Computed values

r2SCAN+rVV10 predicts that Zr6Cr3Ir2Au (Cmmm, No. 65) has a cell volume (Z = 2) of 426.6 Å³.

LDA gives In4GeSb2Te (I-42m) a unit cell volume of 522.9 Å³ and a number of formula units Z of 2.

r2SCAN+rVV10 predicts that Zr2N2Se (P63/mmc) has a cell volume of 152.0 Å³, a number of atoms in the cell of 10 and a volume per atom of 15.20 Å³.

r²SCAN gives LaYIr4 (F-43m, No. 216) a cell volume (24 atoms) of 443.5 Å³.